Calculated properties

Crystal & Symmetry & System & Theory & Remark & Result \\
\hline
CdZnTe2(100) (P-4m2) [zincblende (110)]/InSe(0001) (R3m) heterojunction & - & - & r2SCAN+rVV10 with HSE06 band edges & - & valence band offset of CdZnTe2 with respect to InSe 0.35 eV; conduction band offset of CdZnTe2 with respect to InSe 0.75 eV \\
CaLa2Pd2 & P4/mbm & (101) slab, thickness t = 12.7 Å & PBEsol & - & surface energy per unit area 1.05 J m⁻² \\
ordered YTe0.5S0.5 & R3m & - & r2SCAN+rVV10 & - & bulk modulus B_0 82 GPa \\
amorphous 71.6HfO2-17.9ZrO2-5.3Al2O3-5.3SiO2 (mol%) & - & - & r2SCAN+rVV10 & a learned potential made the glass; this method failed its lab check; its conductivities tend to be low & harmonic Allen-Feldman heat conductivity at 300 K 0.874 W/m-K; thermal diffusivity D at T = 300 K 0.341 mm²/s \\
VNb5N3 & Cm & - & r2SCAN+SOC & - & cell volume per atom 13.0 Å3/atom \\
MgSi7C7 & P3m1 & - & PBEsol & - & E_f -0.17 eV per atom \\
Tl3Ca2CeSe6 & C2/m & - & r2SCAN+rVV10 & - & real relative permittivity (n² − k²) at 633 nm 6.5; optical dielectric constant (imaginary part, 633 nm) 5.4 \\
C8H6Cl2O2 & P-1 & - & r2SCAN+rVV10 & - & splitting of the top two valence bands 0.01 eV \\
Mg3Pt2Ge2 & Pbcm & - & r2SCAN & - & DOS at E_F 0.22 per eV per atom \\
Gd3AuO6 & P-1 & - & r2SCAN and HSE06 & - & static ε_r 16.3 \\
Cu3(OH)2F4 & P2_1/c & 300 K & r2SCAN & - & intragrain lattice thermal conductivity along a for a grain size of 100 nm 2.3 W/m-K; κ_L ∥ b (within one 100 nm grain) 1.8 W/m-K; intragrain lattice thermal conductivity along c for a grain size of 100 nm 3.2 W/m-K \\
LaYNi4 & F-43m & - & r2SCAN & - & ω_p 2.93 eV; v_F,rms 3.56 ×10⁵ m/s; bulk resistivity × electron mean free path 21.4 ×10⁻¹⁶ Ω m² \\
Pd7Pt2Ga2 & Imm2 & - & r2SCAN & - & Bader partial charge averaged over Pd sites -0.13 e; Bader partial charge averaged over Pt sites -0.28 e; Bader partial charge averaged over Ga sites 0.74 e \\
CuCoO2 delafossite & - & - & HSE06 & - & calculated energy gap 2.39 eV \\
BaYAuTe2Se & Cmcm & - & r2SCAN with spin–orbit coupling & The undoped crystal's own electrons and holes change the coefficient by 10 μV/K or more up to 10¹⁸ per cm³ at 900 K, and the second set's often at heavier doping and lower temperature too. Those values hang on the gap, and on giving electrons and holes the same relaxation time. r2SCAN usually makes a gap too narrow. HSE06 gives these bands a gap of 1.18 eV & intrinsic carrier concentration at 600 K 6.2e+15 per cm³; intrinsic carrier concentration at 900 K 2.3e+17 per cm³ \\
CuMg2GaSe4 & I-42m & - & an optimally tuned hybrid with spin-orbit coupling & - & calculated energy gap 2.60 eV \\
TlMgGaO4 & R3m & - & r2SCAN shifted to the HSE06 gap & - & calculated absorption onset relative to the band gap 0.50 eV; E_onset (direct absorption, α = 10/μm) 3.65 eV; direct absorption coefficient at 589 nm 0.00 per μm; limiting efficiency of a 0.5-micrometre-thick solar cell based on the direct absorption spectrum 7.4 % \\
monoclinic SiAs & - & missing silicon atom (v(Si)), 4i position, fractional coordinates 0.37, 0, 0.59 & r2SCAN+rVV10 with HSE06 band edges & further charges may be stable & ZPL position for hole capture by a center of charge -2 0.79 eV; reorganisation energy λ for hole capture by a centre of charge -2 0.31 eV; mean phonon energy of the q → q + 1 hole-capture transition with q = -2 13 meV; lower limit of the Huang-Rhys parameter for hole capture at q = -2 22.7; classical NMP hole-capture barrier (initial charge state -2) 0.19 eV; vertical emission energy for radiative hole capture by the -2 state 0.49 eV \\
amorphous Al50Si34B16 oxide & - & - & r2SCAN+rVV10 & a learned potential made the glass & ε_∞ 2.41; static dielectric constant κ 5.69 \\
CoBe12 & I4/mmm & - & r2SCAN & - & abs. cross section per particle volume (small sphere in water, 400–700 nm) 11 μm²/μm³; abs. cross section per particle volume (small sphere in water, 700–1350 nm) 4.6 μm²/μm³ \\
NiCu8Au2 & C2/m & - & r2SCAN & - & optical reflectivity R at 450 nm 57 %; optical reflectivity R at 550 nm 65 %; optical reflectivity R at 633 nm 69 %; optical reflectivity R at 650 nm 70 % \\
Mg2HfO4 & C2/m & - & r2SCAN & - & formation energy relative to the convex hull 90 meV atom⁻¹; atomization energy per atom 6.26 eV per atom; mass per unit volume 5.42 g/cm^3; DFT+SOC formation energy -3.237 eV per atom \\
Ti4TaZn3 & P4/mmm & - & r2SCAN & - & electronic density of states N(E_F) with SO coupling 0.59 per eV per atom; cohesive energy with SOC 3.98 eV per atom \\
La2MgNi9 & R3m & - & r2SCAN & - & bulk modulus B_0 129 GPa \\
C17H11N3O3 & P2_1 & - & r2SCAN+rVV10 & - & cell volume per atom 9.2 Å3/atom \\
Li5Cu4P6 & Immm & - & r2SCAN & - & cell volume per atom 14.1 Å3/atom \\
Co(VO)2(PO4)2 & P2_1/c & - & r2SCAN+U & - & O 2p PDOS per atom integrated over occupied states 5.0; DOS-weighted average of E − E_VBM over occupied O 2p states -4.14 eV \\
La2Si3O9 & C2/m & - & r2SCAN & - & m_e*[010] 4.3 m₀; m_n* at 32° to the bc-plane normal 15 m₀ \\
L21 Ni2MnAl & - & single Al ↔ Mn site swap, charge: 0 & r2SCAN & - & ΔE for site exchange of a nearby atom pair 0.49 eV \\
SnGe6Si & P3m1 & at 1 GPa & r2SCAN & - & lattice parameter a 4.046 Å; cell parameter along the c axis 13.29 Å; mass per unit volume 5.135 g/cm^3; average nearest-neighbor distance ⟨d_NN⟩ 2.460 Å; minimum first-shell distance around Sn 2.552 Å; maximum distance from Sn to its first-shell neighbors 2.598 Å \\
La4AuSe2S & P2/m & - & r2SCAN+rVV10 & - & ρλ along the worst axis 31.5 ×10⁻¹⁶ Ω m² \\
NaB6C6N12H30I & R-3 & - & r2SCAN+rVV10 & - & m*_DOS (electrons) 1.6 m₀; N_c at 300 K 4.9e+19 per cm³; CB1–CB2 separation 0.34 eV; hole effective mass m_p* 31 m₀; DOS effective mass m*_DOS (holes) 13 m₀; effective valence band density of states (300 K) 1.2e+21 per cm³ \\